Calculated properties

| Formula | observed | Theory | Remark | Result |
|---|---|---|---|---|
| 4H-SiC(0001)–Ag interface | Ag on SiC (6H): Schottky barrier for electrons = 1.1 eV ((000-1) face, n-type, C-face, as-deposited contact), Schottky barrier for holes = 1.15 eV (p-type, photoresponse) | r²SCAN with HSE06 band edges | this method failed its lab check | electron Schottky barrier 1.76 eV; hole Schottky barrier 1.38 eV |
| cubic LiAlSi(110) with a cubic ThTe(100) overlayer | - | r²SCAN+rVV10 with HSE06 band edges | this method failed a lab check: a barrier's change between two metals on one substrate | electron Schottky barrier -0.02 eV; hole Schottky barrier 0.48 eV |
| a-Al0.9Si0.1O1.55/Ge gate stack | - | r²SCAN with hybrid band edges | a learned potential made the glass; this method failed its lab check | conduction band offset (Al0.9Si0.1O1.55 relative to Ge) 2.883 eV; valence band offset (hole barrier) 3.999 eV |
| AlGaN2(000-1)–Ti2Pd interface | - | r²SCAN with HSE06 band edges | this method failed its lab check | electron Schottky barrier 1.33 eV; hole Schottky barrier 2.85 eV |
| InP(001)–Tb interface | - | r²SCAN with HSE06 band edges | this method failed a lab check: a barrier's change between two contacts on one III–V crystal; this method failed a lab check: a barrier's change between two nitrides or other such compounds on Si or Ge; 4f levels left out | electron Schottky barrier -0.03 eV; hole Schottky barrier 1.36 eV |
| ZnO(0001)–YIn interface | - | r²SCAN with HSE06 band edges | this method failed its lab check | electron Schottky barrier 0.57 eV; hole Schottky barrier 1.93 eV |
| P63/m Nb3Te4(10-10) on P2/c Lu2WO6(001) | - | r²SCAN+rVV10 with HSE06 band edges | this method failed a lab check: a barrier's change between two metals on one substrate | electron Schottky barrier 0.42 eV; hole Schottky barrier 4.32 eV |
| monolayer PtSe2 on Pd(110) | - | r²SCAN+rVV10 with HSE06 band edges | this method failed a lab check: a barrier's change between two contacts, against spectra | electron Schottky barrier 1.113 eV; hole Schottky barrier 0.628 eV |
| LaRh3 on SiGe(110) | - | r²SCAN with HSE06 band edges | this method failed its lab check | electron Schottky barrier 0.71 eV; hole Schottky barrier 0.32 eV |
| orthorhombic InSbS3(001) with a hexagonal Zn(0001) overlayer | - | r²SCAN+rVV10 with HSE06 band edges | this method failed a lab check: a barrier's change between two metals on one substrate | electron Schottky barrier -0.04 eV; hole Schottky barrier 2.19 eV |
| hexagonal K3Bi(10-11) with an orthorhombic TiSi(110) overlayer | - | r²SCAN+rVV10 with HSE06 band edges | this method failed a lab check: a barrier's change between two metals on one substrate | electron Schottky barrier -0.39 eV |
| Pt(111) contact to 1L-MoSe2 | - | r²SCAN+rVV10 with HSE06 band edges | this method failed a lab check: a barrier's change between two contacts, against spectra | electron Schottky barrier 1.04 eV; hole Schottky barrier 0.763 eV |
| Pb(111) on TiO2-ended BaTiO3(001) (cubic perovskite structure) | - | r²SCAN+rVV10 with HSE06 band edges | - | electron Schottky barrier 0.0196 eV |
| Fm-3m NdTe(100) on Fm-3m CdO(100) | - | r²SCAN+rVV10 with HSE06 band edges | this method failed a lab check: a barrier's change between two metals on one substrate; 4f levels left out | electron Schottky barrier -1.36 eV; hole Schottky barrier 2.23 eV |
| Nb3Ga2 on c-BN(001) | - | r²SCAN with HSE06 band edges | this method failed its lab check | electron Schottky barrier 3.19 eV; hole Schottky barrier 2.60 eV |
| cubic SrS(100) with a hexagonal TaS2(0001) overlayer | - | r²SCAN+rVV10 with HSE06 band edges | this method failed a lab check: a barrier's change between two metals on one substrate | electron Schottky barrier 3.07 eV; hole Schottky barrier 0.350 eV |
| Be(0001) on ZrO2(101) (tetragonal zirconia structure) | - | r²SCAN+rVV10 with HSE06 band edges | - | electron Schottky barrier 1.43 eV |
| I4/mmm TiAl3(112) on P21/c HfO2(10-1) | - | r²SCAN+rVV10 with HSE06 band edges | this method failed a lab check: a barrier's change between two metals on one substrate | electron Schottky barrier 1.63 eV; hole Schottky barrier 4.04 eV |
| trigonal Nd2O3(0001) with a monoclinic Nb2Se(100) overlayer | - | r²SCAN+rVV10 with HSE06 band edges | this method failed a lab check: a barrier's change between two metals on one substrate; 4f levels left out | electron Schottky barrier 1.37 eV; hole Schottky barrier 3.91 eV |
| 6H-SiC(0001)–YAu interface | - | r²SCAN with HSE06 band edges | this method failed its lab check | electron Schottky barrier 1.29 eV; hole Schottky barrier 1.62 eV |
| ZrSiSe contact to 1L-TiS3 | - | r²SCAN+rVV10 with HSE06 band edges | this method failed a lab check: a barrier's change between two contacts, against spectra | electron Schottky barrier 0.367 eV; hole Schottky barrier 0.748 eV |
| orthorhombic CaH2(011) with a trigonal SiTe2(01-11) overlayer | - | r²SCAN+rVV10 with HSE06 band edges | this method failed a lab check: a barrier's change between two metals on one substrate | electron Schottky barrier 2.51 eV; hole Schottky barrier 1.62 eV |
| Pd(100) contact to 1L-HfSe2 | - | r²SCAN+rVV10 with HSE06 band edges | this method failed a lab check: a barrier's change between two contacts, against spectra | electron Schottky barrier 0.373 eV; hole Schottky barrier 0.763 eV |
| cubic CsAu(110) with an orthorhombic ZrSi2(021) overlayer | - | r²SCAN+rVV10 with HSE06 band edges | this method failed a lab check: a barrier's change between two metals on one substrate | electron Schottky barrier -0.124 eV; hole Schottky barrier 1.19 eV |
| rhombohedral B6As(0001) with a cubic Au(111) overlayer | - | r²SCAN+rVV10 with HSE06 band edges | this method failed a lab check: a barrier's change between two metals on one substrate | electron Schottky barrier 1.68 eV; hole Schottky barrier 1.71 eV |
| trigonal CaMg2As2(0001) with a trigonal Ti2O(0001) overlayer | - | r²SCAN+rVV10 with HSE06 band edges | this method failed a lab check: a barrier's change between two metals on one substrate | electron Schottky barrier 0.43 eV; hole Schottky barrier 1.42 eV |
| ZnSe(001)–Tm interface | - | r²SCAN with HSE06 band edges | this method failed a lab check: a barrier's change between two contacts on one III–V crystal; this method failed a lab check: a barrier's change between two nitrides or other such compounds on Si or Ge; 4f levels left out | electron Schottky barrier 0.29 eV; hole Schottky barrier 2.00 eV |
| P21/m Ir4Si5(001) on Pnma Sb2S3(100) | - | r²SCAN+rVV10 with HSE06 band edges | this method failed a lab check: a barrier's change between two metals on one substrate | electron Schottky barrier 1.08 eV; hole Schottky barrier 0.70 eV |
| Ru(0001) contact to 1L-Sb2Te3 | - | r²SCAN+rVV10 with HSE06 band edges | the sheet didn't stay whole; this method failed a lab check: a barrier's change between two contacts, against spectra | electron Schottky barrier -0.316 eV; hole Schottky barrier 1.05 eV |
| tetragonal LaOBr(001) with an orthorhombic FeAl3Si2(001) overlayer | - | r²SCAN+rVV10 with HSE06 band edges | this method failed a lab check: a barrier's change between two metals on one substrate | electron Schottky barrier 1.11 eV; hole Schottky barrier 3.92 eV |
| tetragonal Bi2O2Se(112) with a tetragonal TiAl3(112) overlayer | - | r²SCAN+rVV10 with HSE06 band edges | this method failed a lab check: a barrier's change between two metals on one substrate | electron Schottky barrier -0.547 eV; hole Schottky barrier 1.50 eV |
| AlN(000-1)–YH2 interface | - | r²SCAN with HSE06 band edges | this method failed its lab check | electron Schottky barrier 2.32 eV; hole Schottky barrier 3.29 eV |